First-principles data

| crystal | symmetry | method | remark | result |
|---|---|---|---|---|
| orthorhombic Cd₅Rh₆Mn | Cmmm | PET-OMat-S (machine-learned potential) | - | unit cell volume (24 atoms) 392.6 Å³ |
| trigonal Sc₂S₂Te | P3̄m1 | LDA | - | unit cell volume 107.0 Å³; number of atoms in the cell 5; volume per atom 21.39 Å³ |
| monoclinic InZnCuSe₃ | Cm | GGA-PBEsol | - | unit cell volume (Z = 4) 564.7 Å³; volume per atom 23.53 Å³ |
| NaLi2YBi2 | P-3m1 | r²SCAN | - | unit cell volume (6 atoms) 145.2 Å³ |
| InB2N2P | I-4m2 | GGA-PBEsol | - | unit cell volume 128.0 Å³; number of atoms in the cell 12; volume per atom 10.67 Å³ |
| rhombohedral ordered HgSe₀.₈Te₀.₂ | R3m | AM05 | - | unit cell volume (hexagonal axes, 30 atoms) 939.4 Å³ |
| monoclinic Nb₄AlYSr₃SiO₁₄ | P2₁ | r²SCAN | - | unit cell volume 631.7 Å³; number of atoms in the cell 48 |
| monoclinic Al₂GeSiO₇ | Cm | GGA-PBEsol | - | unit cell volume 231.0 Å³; number of atoms in the cell 22; volume per atom 10.50 Å³ |
| trigonal Al₂Ni₃Ti | P3̄m1 | r²SCAN | - | unit cell volume (Z = 1) 73.44 Å³; volume per atom 12.24 Å³ |
| D022-type trinickel aluminide | - | PET-OMat-S (machine-learned potential) | - | unit cell volume (8 atoms) 90.22 Å³ |
| monoclinic scandium(II) fluoride | P2₁/c | r²SCAN | - | unit cell volume 164.8 Å³; number of atoms in the cell 12; volume per atom 13.73 Å³ |
| orthorhombic CoYb₂BaO₅ | Pnma | r2SCAN+U | - | unit cell volume 481.3 Å³; number of formula units Z 4 |
| orthorhombic magnesium silicon nitride | Pna2₁ | revPBE | - | unit cell volume (Z = 4) 175.5 Å³ |
| InAsTe3 | P21/m | r2SCAN+rVV10 | - | unit cell volume (Z = 2) 300.9 Å³; volume per atom 30.09 Å³ |
| orthorhombic Pd₃Ti₂ | Cmcm | MEAM (force field) | doubtful | unit cell volume 306.0 Å³; number of formula units Z 4 |
| trigonal H₈TiN₂F₆ | P3̄m1 | vdW-DF2 | - | unit cell volume (Z = 1) 148.1 Å³ |
| orthorhombic Mn₂EuGeN | Cmcm | r²SCAN | - | unit cell volume (Z = 4) 318.8 Å³ |
| zinc-blende beryllia | - | r²SCAN | - | unit cell volume (8 atoms) 54.96 Å³ |
| tetragonal Al₂BPAs₂ | I4̄m2 | MACE-MPA-0+D3(BJ) (machine-learned potential) | - | unit cell volume (Z = 2) 226.3 Å³ |
| In3GaP2Sb2 | Cm | LDA | - | unit cell volume 441.5 Å³; number of formula units Z 2; volume per atom 27.60 Å³ |
| monoclinic Ir₂Mg₃Y₄ | P2/m | r²SCAN | - | unit cell volume (Z = 1) 225.2 Å³ |
| monoclinic silver(III) fluoride | C2/m | r2SCAN+D3(BJ) | - | unit cell volume 229.1 Å³; number of atoms in the cell 16 |
| La2PdCuGe4 | Amm2 | r²SCAN | - | unit cell volume (16 atoms) 330.2 Å³ |
| orthorhombic ordered Si₀.₅Ge₀.₅ | Pmma | HSE06 | - | unit cell volume (4 atoms) 85.37 Å³; volume per atom 21.34 Å³ |